Computed values

Na2PbF6 (P-31m, #162)
functional: HSE06
theoretical band gap: 5.7 eV

CaC2-I (I4/mmm)
functional: GW (G₀W₀@PBE)
theoretical band gap: 3.2 eV

ordered Hf0.75Ti0.25N (C2/m, #12), (010)-plane biaxial strain: +1.5%, cell clamped out of plane
functional: PBE
density of states within about 0.2 eV of the Fermi energy: 0.391 states/eV per atom
ΔE vs. the undeformed cell: 9.309 meV/atom
average of the two in-plane principal stresses (tension taken as positive): 8.472 GPa

Y5Ir2Pb (I4/mcm, #140)
functional: r²SCAN+rVV10
E_f: -0.8 eV/atom